Calculated properties

| Formula | Symmetry | Case | Method | Remark | Result | experimental value |
|---|---|---|---|---|---|---|
| CaY3Mg6 | P2_1/m, #11 | - | DFT (r2SCAN) | - | mean Bader basin volume (Ca) 17.2 Å³; mean Bader basin volume (Y) 24.3 Å³; mean Bader basin volume (Mg) 30.4 Å³ | - |
| Lu6InPbC2 | P4/mmm, #123 | (1+1) SL | MACE-MPA-0 (machine-learned potential) | - | bulk modulus 87 GPa | - |
| Mg2CdS3 | Fdd2, #43 | - | hybrid DFT (HSE06) | - | energy of formation -1.30 eV/atom | - |
| zircon-type neodymium vanadate | - | r2SCAN-optimized structure | r2SCANh | 4f levels left out | calculated least direct gap 4.24 eV | optical gap = 3.72 eV (zircon, single crystal, 298 K, UV-vis absorption) |